First-principles data

CrCaF6 [R-3, #148]
functional: r2SCAN
formation energy: -3.33 eV/atom

Co3LaSr2O7 [P2, #3]
functional: PBE+U
formation energy: -2.33 eV/atom